Calculated properties

Crystal & Symmetry & Theory & Result \\
\hline
Cu2Ag7 & C2/m & DFT-r2SCAN & hull distance 52 meV/atom; cohesive energy Ec 3.05 eV atom⁻¹; density of states at the Fermi level 0.26 per eV per atom; γ_bare 5.58 mJ/(mol K²); ρ_calc 10.17 g/cm³ \\
CaMg4Cu2 & Cmmm & DFT-r2SCAN & hull distance 78 meV/atom; cohesive energy Ec 2.43 eV atom⁻¹; density of states at the Fermi level 0.43 per eV per atom; γ_bare 7.07 mJ/(mol K²); ρ_calc 2.98 g/cm³ \\
rhombohedral Cu2Ni15Sr2 & R-3m & DFT-r2SCAN & hull distance 44 meV/atom; cohesive energy Ec 4.25 eV atom⁻¹; density of states at the Fermi level 0.97 per eV per atom; γ_bare 43.5 mJ/(mol K²); ρ_calc 8.01 g/cm³ \\
monoclinic Cu2Na2Te4Ti & C2/m & r2SCAN+rVV10 & hull distance 23 meV/atom; cohesive energy Ec 3.50 eV atom⁻¹; density of states at the Fermi level 0.14 per eV per atom; γ_bare 2.88 mJ/(mol K²); ρ_calc 5.57 g/cm³; formation enthalpy with spin-orbit coupling -0.663 eV atom⁻¹ \\
HfZr2Se4 & C2/m & DFT-r2SCAN & hull distance 74 meV/atom; cohesive energy Ec 5.46 eV atom⁻¹; density of states at the Fermi level 0.38 per eV per atom; γ_bare 6.23 mJ/(mol K²); ρ_calc 7.13 g/cm³; formation enthalpy with spin-orbit coupling -1.478 eV atom⁻¹ \\
hexagonal Ag3PdSc10 & P6_3/mmc & DFT-r2SCAN & hull distance 0.0 meV/atom; cohesive energy Ec 4.08 eV atom⁻¹; density of states at the Fermi level 0.51 per eV per atom; γ_bare 16.8 mJ/(mol K²); ρ_calc 4.78 g/cm³ \\
monoclinic Hf2MnS4 & C2/m & DFT-r2SCAN & hull distance 19 meV/atom; cohesive energy Ec 5.53 eV atom⁻¹; density of states at the Fermi level 0.27 per eV per atom; γ_bare 4.48 mJ/(mol K²); ρ_calc 6.67 g/cm³; formation enthalpy with spin-orbit coupling -1.558 eV atom⁻¹ \\
Mg5AgGa6 & Immm & DFT-r2SCAN & hull distance 67 meV/atom; cohesive energy Ec 2.47 eV atom⁻¹; density of states at the Fermi level 0.32 per eV per atom; γ_bare 9.0 mJ/(mol K²); ρ_calc 4.95 g/cm³ \\
orthorhombic MgPrRh & Pnma & DFT-r2SCAN & hull distance 0.0 meV/atom; density of states at the Fermi level 0.48 per eV per atom; γ_bare 3.39 mJ/(mol K²); ρ_calc 6.70 g/cm³ \\
tetragonal Pd2Zn3Zr & P4mm & DFT-r2SCAN & hull distance 101 meV/atom; cohesive energy Ec 3.50 eV atom⁻¹; density of states at the Fermi level 0.47 per eV per atom; γ_bare 6.66 mJ/(mol K²); ρ_calc 8.92 g/cm³ \\
Nb2Rh6B & Fm-3m & DFT-r2SCAN & hull distance 8 meV/atom; cohesive energy Ec 6.31 eV atom⁻¹; density of states at the Fermi level 0.55 per eV per atom; γ_bare 11.61 mJ/(mol K²); ρ_calc 10.91 g/cm³ \\
hexagonal AuCSc2 & P6_3/mmc & DFT-r2SCAN & hull distance 31 meV/atom; cohesive energy Ec 5.48 eV atom⁻¹; density of states at the Fermi level 0.50 per eV per atom; γ_bare 4.68 mJ/(mol K²); ρ_calc 7.41 g/cm³; formation enthalpy with spin-orbit coupling -0.708 eV atom⁻¹ \\
tetragonal Al2CuIr2MnV2 & P-4m2 & DFT-r2SCAN & hull distance 88 meV/atom; cohesive energy Ec 5.27 eV atom⁻¹; density of states at the Fermi level 0.42 per eV per atom; γ_bare 7.92 mJ/(mol K²); ρ_calc 10.21 g/cm³; formation enthalpy with spin-orbit coupling -0.533 eV atom⁻¹ \\
BaCa19 & P4/mmm & DFT-r2SCAN & hull distance 9 meV/atom; cohesive energy Ec 2.07 eV atom⁻¹; density of states at the Fermi level 1.26 per eV per atom; γ_bare 59.6 mJ/(mol K²); ρ_calc 1.69 g/cm³ \\
Fe7Ni & I4/mmm & DFT-r2SCAN & hull distance 1 meV/atom; cohesive energy Ec 4.71 eV atom⁻¹; density of states at the Fermi level 0.35 per eV per atom; γ_bare 6.48 mJ/(mol K²); ρ_calc 8.03 g/cm³ \\
monoclinic C3N2Ti8 & C2/m & DFT-r2SCAN & hull distance 17 meV/atom; cohesive energy Ec 6.55 eV atom⁻¹; density of states at the Fermi level 0.44 per eV per atom; γ_bare 13.5 mJ/(mol K²); ρ_calc 4.74 g/cm³ \\